Calculated properties

hybrid DFT (HSE06) predicts that interstitial N in LiSi2N3 (Cmc21) (remark: further charges may be stable) has a transition level above valence band (+2/+1) of 0.78 eV, a transition level below conduction band (+2/+1) of 5.72 eV, a transition level above valence band (+1/0) of 2.55 eV, a transition level below conduction band (+1/0) of 3.95 eV, a transition level above valence band (0/-1) of 2.72 eV and a transition level below conduction band (0/-1) of 3.78 eV. HSE06+D3 gives AlSb (F-43m, #216) a lattice constant a of 6.089 Å. Measurements on it find a = 6.135 Å (zinc blende). DFT (r2SCAN) gives Nd₃Zn₁₁ (Immm, #71) a permittivity at 633 nm (ε1) of -6.5 and a permittivity at 633 nm (ε2) of 23. DFT (r2SCAN) gives ZnHf₂S₄ (P-4m2, #115) a magnetic moment of 0.00 μB per atom. r²SCAN+rVV10 predicts that 1T-HfSe₂ (P-3m1, #164) (+1.8% shear strain between [1-100] and [11-20]) has an energy relative to the unstrained cell of 1.310 meV/atom and a shear stress of 0.922 GPa. r²SCAN+rVV10 gives CsHgAsS₃ (P2₁/c, #14) a rms displacement along one axis at 0 K (Cs) of 0.053 Å, a rms displacement along one axis at 0 K (Hg) of 0.045 Å, a rms displacement along one axis at 0 K (As) of 0.047 Å and a rms displacement along one axis at 0 K (S) of 0.060 Å. DFT (r2SCAN) gives Cu₃TaTe₂S₂ (Cmm2, #35) (at 300 K) a lattice thermal conductivity (a) of 5.1 W/(m K), a lattice thermal conductivity (b) of 4.8 W/(m K) and a lattice thermal conductivity (c) of 4.2 W/(m K). DFT (r2SCAN) gives the (001) face of Sr₅Si₃ (I4/mcm, #140) (top layer 2 Sr, then SrSi₂) a work function of 2.87 eV. DFT (r2SCAN) gives ordered FeGa₀.₅Al₀.₅ (Pmmm, #47) a shear modulus of 70 GPa. DFT (PBEsol) gives Ca₂Co₃Au (R-3m, #166) (+2% biaxial strain in the (10-10) plane) a lowest optical phonon at the zone centre (negative if imaginary) of 101.0 cm⁻¹. OFR2 predicts that ordered VCuAl₀.₅In₀.₅ (P4/nmm, #129) (2 + 2 superlattice) has a density of states within about 0.4 eV of the Fermi level of 0.558 states/eV per atom. GFN1-xTB (tight binding) predicts that Ge7Si3 (R3m) (+0.8% biaxial strain in the (11-20) plane) has a volume of 23.9 Å³ per atom.